compound & space group & system & lab value & functional & result \\
\hline
SiGe3 & R3m & +1.5% biaxial strain in the (0001) plane & - & GFN1-xTB (tight binding) & lowest optical-branch frequency at the BZ center (negative for an imaginary mode) 47.63 cm-1 \\
TiAgAl & P6$_3$/mmc, hexagonal & - & - & HISS & lowest optical-branch frequency at the BZ center (negative for an imaginary mode) 88.28 cm-1 \\
CdHg$_5$Te$_6$ & P3m1, trigonal & +1.6% [0001] uniaxial strain, lateral dimensions fixed & - & r2SCAN & lowest optical-branch frequency at the BZ center (negative for an imaginary mode) 14.96 cm-1 \\
Y$_3$AgZn$_2$ & P-3m1, trigonal & - & - & HSE06 & lowest optical-branch frequency at the BZ center (negative for an imaginary mode) 64.98 cm-1 \\
Zr$_2$RuSi$_2$ & Immm, orthorhombic & +1% [001] uniaxial strain & - & HSE06 & lowest optical-branch frequency at the BZ center (negative for an imaginary mode) 147.3 cm-1 \\
Cu$_3$AsSe$_4$ & P-43m, cubic & at p = 0.5 GPa & - & HSE06 & lowest optical-branch frequency at the BZ center (negative for an imaginary mode) 55.42 cm-1 \\
BeO & P6$_3$/m, hexagonal & - & BeO (P63mc): thermal conductivity 250 W/(m K) (substrate); BeO (alpha, P63mc): thermal conductivity 2.72 W/(cm K) (300 K); BeO (bromellite, P63mc): thermal conductivity 370 W/(m K) (in the basal plane) & r2SCAN & lowest optical-branch frequency at the BZ center (negative for an imaginary mode) 246.1 cm-1; mean phonon thermal conductivity κ$_{ph}$ at a temperature of 300 K 83.40 W m-1 K-1; in-plane (⊥ c) lattice thermal conductivity at 300 K 55.91 W m-1 K-1; lattice thermal conductivity in the c direction at 300 K 138.4 W m-1 K-1; average lattice thermal conductivity of the isotopically pure crystal at 300 K 83.63 W m-1 K-1 \\
CeCoGe$_3$ & I4mm, tetragonal & -0.5% [100] uniaxial strain & - & PET-OMat-S (machine-learned potential) & lowest optical-branch frequency at the BZ center (negative for an imaginary mode) 96.09 cm-1 \\
Cu4Al5 & P-1 & - & - & MACE-MPA-0 (machine-learned potential) & lowest optical-branch frequency at the BZ center (negative for an imaginary mode) 81.90 cm-1 \\
InGaAsBi & P-4m2, tetragonal & same cell size and shape as InGaAsSb & - & HSE06 & lowest optical-branch frequency at the BZ center (negative for an imaginary mode) 27.63 cm-1 \\
Pb$_3$CdS$_2$Se$_2$ & R3m, rhombohedral & - & - & LDA & lowest optical-branch frequency at the BZ center (negative for an imaginary mode) 42.79 cm-1 \\
RuNi2Cu & P-6m2 & +1% biaxial strain in the (11-20) plane & - & r2SCAN & lowest optical-branch frequency at the BZ center (negative for an imaginary mode) 90.56 cm-1 \\
Sc$_2$ZnAl$_3$ & R-3m, rhombohedral & +1.5% biaxial strain parallel to (0001), zero out-of-plane strain & - & PET-OMat-S (machine-learned potential) & lowest optical-branch frequency at the BZ center (negative for an imaginary mode) 103.8 cm-1 \\
Au$_2$AgZn & P4/mmm, tetragonal & at p = 9 GPa & - & HISS & lowest optical-branch frequency at the BZ center (negative for an imaginary mode) 79.47 cm-1 \\
GeSi$_8$C & R3m, rhombohedral & at p = 8 GPa & - & PBEsol & lowest optical-branch frequency at the BZ center (negative for an imaginary mode) 60.16 cm-1 \\
ZrPt$_2$Sn & P4$_2$/mmc, tetragonal & - & - & PBEsol & lowest optical-branch frequency at the BZ center (negative for an imaginary mode) -66.09 cm-1 \\